Simulation summary

crystal & space group & theory & result \\
\hline
Ba₃O₄Zn & R3̄c, #167 & r²SCAN & average phonon frequency of the Ba atoms 99 cm-1; average phonon frequency of the Zn atoms 186 cm-1; average phonon frequency of the O atoms 298 cm-1 \\
Cu₂MgMnS₄ & I4̄2m, #121 & r²SCAN & average phonon frequency of the Cu atoms 132 cm-1; average phonon frequency of the Mg atoms 244 cm-1; average phonon frequency of the Mn atoms 191 cm-1; average phonon frequency of the S atoms 244 cm-1 \\
spinel In₂MnO₄ & - & r²SCAN+U & average phonon frequency of the Mn atoms 189 cm-1; average phonon frequency of the In atoms 177 cm-1; average phonon frequency of the O atoms 419 cm-1 \\
γ-cuprous bromide & F4̄3m, #216 & r²SCAN & average phonon frequency of the Cu atoms 93 cm-1; average phonon frequency of the Br atoms 125 cm-1 \\
3R-tungsten diselenide & R3m, #160 & r²SCAN+rVV10 & average phonon frequency of the W atoms 168 cm-1; average phonon frequency of the Se atoms 201 cm-1 \\
B₂CuO₁₆S₄ & P1̄, #2 & r²SCAN & average phonon frequency of the Cu atoms 194 cm-1; average phonon frequency of the B atoms 816 cm-1; average phonon frequency of the S atoms 688 cm-1; average phonon frequency of the O atoms 552 cm-1 \\
Ba₂Cr₃O₇Y & Pmmm, #47 & r²SCAN+U & average phonon frequency of the Ba atoms 112 cm-1; average phonon frequency of the Y atoms 166 cm-1; average phonon frequency of the Cr atoms 277 cm-1; average phonon frequency of the O atoms 388 cm-1 \\
niobyl phosphate & Pna2₁, #33 & r²SCAN & average phonon frequency of the Nb atoms 261 cm-1; average phonon frequency of the P atoms 653 cm-1; average phonon frequency of the O atoms 483 cm-1 \\
pyrite-type N₂Sn & - & r²SCAN & average phonon frequency of the Sn atoms 193 cm-1; average phonon frequency of the N atoms 578 cm-1 \\
Tl₂Mn(H₂P₂O₇)₂·2H₂O & P1̄, #2 & r²SCAN+U & average phonon frequency of the Tl atoms 39 cm-1; average phonon frequency of the Mn atoms 187 cm-1; average phonon frequency of the H atoms 1617 cm-1; average phonon frequency of the P atoms 628 cm-1; average phonon frequency of the O atoms 488 cm-1 \\
COSc₂ & R3̄m, #166 & r²SCAN & centroid of the phonon DOS 356 cm-1; TD derived from the average phonon frequency 683 K; largest phonon band gap 0 cm-1; zero-point energy 66.2 meV per atom; constant-volume specific heat capacity at 298 K 0.657 kJ/(kg K) \\
nickel disilicide & Cmce, #64 & r²SCAN & average phonon frequency of the Ni atoms 215 cm-1; average phonon frequency of the Si atoms 295 cm-1 \\
GaGeO3 & P-31m & r²SCAN & average phonon frequency of the Ga atoms 240 cm-1; average phonon frequency of the Ge atoms 277 cm-1; average phonon frequency of the O atoms 486 cm-1 \\
CsAuC2 & P4/mmm & r²SCAN & average phonon frequency of the Cs atoms 47 cm-1; average phonon frequency of the Au atoms 90 cm-1; average phonon frequency of the C atoms 655 cm-1 \\
ClH₃Li₄O₃ & P2₁/m, #11 & r²SCAN & average phonon frequency of the Li atoms 421 cm-1; average phonon frequency of the O atoms 371 cm-1; average phonon frequency of the H atoms 1625 cm-1; average phonon frequency of the Cl atoms 136 cm-1 \\
Fe₂Nd₂O₃Se₂ & I4/mmm, #139 & r²SCAN & average phonon frequency of the Nd atoms 134 cm-1; average phonon frequency of the Fe atoms 154 cm-1; average phonon frequency of the O atoms 392 cm-1; average phonon frequency of the Se atoms 131 cm-1 \\
La₃Pt₄ & R3̄, #148 & r²SCAN & average phonon frequency of the La atoms 98 cm-1; average phonon frequency of the Pt atoms 68 cm-1 \\
LuAu2 & I4/mmm & r²SCAN & average phonon frequency of the Lu atoms 110 cm-1; average phonon frequency of the Au atoms 81 cm-1 \\
In₂N₂Sr & P6₃/mmc, #194 & r²SCAN & average phonon frequency of the Sr atoms 150 cm-1; average phonon frequency of the In atoms 139 cm-1; average phonon frequency of the N atoms 415 cm-1 \\
dysprosium orthoferrite & Pnma, #62 & r²SCAN+U & average phonon frequency of the Dy atoms 131 cm-1; average phonon frequency of the Fe atoms 261 cm-1; average phonon frequency of the O atoms 419 cm-1 \\
double perovskite MnMoO₆Sr₂ & P2₁/c, #14 & r²SCAN+U & average phonon frequency of the Sr atoms 126 cm-1; average phonon frequency of the Mn atoms 199 cm-1; average phonon frequency of the Mo atoms 262 cm-1; average phonon frequency of the O atoms 388 cm-1 \\
CdCu₂GeSe₂Te₂ & C2, #5 & r²SCAN+rVV10 & centroid of the phonon DOS 133 cm-1; TD derived from the average phonon frequency 256 K; largest phonon band gap 23 cm-1; zero-point energy 24.8 meV per atom; constant-volume specific heat capacity at 298 K 0.264 kJ/(kg K) \\
AgMn2InSe4 & I-42m & r²SCAN+rVV10 & average phonon frequency of the Ag atoms 75 cm-1; average phonon frequency of the Mn atoms 161 cm-1; average phonon frequency of the In atoms 124 cm-1; average phonon frequency of the Se atoms 146 cm-1 \\
CdCuO₄V & Cmcm, #63 & r²SCAN & average phonon frequency of the Cu atoms 118 cm-1; average phonon frequency of the Cd atoms 124 cm-1; average phonon frequency of the V atoms 394 cm-1; average phonon frequency of the O atoms 412 cm-1 \\
O₁₂Y₄Zr₃ & P1̄, #2 & r²SCAN & average phonon frequency of the Y atoms 195 cm-1; average phonon frequency of the Zr atoms 225 cm-1; average phonon frequency of the O atoms 422 cm-1 \\
YCu2Si2 & I4/mmm & r²SCAN & average phonon frequency of the Y atoms 148 cm-1; average phonon frequency of the Cu atoms 156 cm-1; average phonon frequency of the Si atoms 316 cm-1 \\
calcium orthogermanate & Fddd, #70 & r²SCAN & average phonon frequency of the Ca atoms 224 cm-1; average phonon frequency of the Ge atoms 297 cm-1; average phonon frequency of the O atoms 430 cm-1 \\
B2 MgSc & Pm3̄m, #221 & r²SCAN & average phonon frequency of the Sc atoms 152 cm-1; average phonon frequency of the Mg atoms 213 cm-1 \\
Bi₂O₄Zn & C2/m, #12 & r²SCAN+rVV10 & average phonon frequency of the Bi atoms 107 cm-1; average phonon frequency of the Zn atoms 156 cm-1; average phonon frequency of the O atoms 371 cm-1 \\
melilite-type Be₂Ho₂O₇Si & - & r²SCAN & average phonon frequency of the Ho atoms 137 cm-1; average phonon frequency of the Be atoms 700 cm-1; average phonon frequency of the Si atoms 601 cm-1; average phonon frequency of the O atoms 502 cm-1 \\
MgO₄Ru & P2₁/c, #14 & r²SCAN & centroid of the phonon DOS 389 cm-1; TD derived from the average phonon frequency 746 K; largest phonon band gap 46 cm-1; zero-point energy 72.4 meV per atom; constant-volume specific heat capacity at 298 K 0.583 kJ/(kg K) \\
Ca2CdTeO6 & P21/c & r²SCAN & average phonon frequency of the Ca atoms 213 cm-1; average phonon frequency of the Cd atoms 135 cm-1; average phonon frequency of the Te atoms 259 cm-1; average phonon frequency of the O atoms 422 cm-1 \\